{"compound": "Na4WO5", "space_group": "P-1", "method": "G0W0@r²SCAN (with r²SCAN's spin-orbit coupling added)", "theoretical smallest direct gap from G0W0 with spin-orbit coupling [eV]": 5.92, "theoretical G₀W₀+SOC gap difference E_g(direct) − E_g(fundamental) [eV]": 0.00}
{"compound": "CaRe2O8", "space_group": "P-3", "method": "G0W0@r²SCAN (with r²SCAN's spin-orbit coupling added)", "theoretical smallest direct gap from G0W0 with spin-orbit coupling [eV]": 7.37, "theoretical G₀W₀+SOC gap difference E_g(direct) − E_g(fundamental) [eV]": 0.03}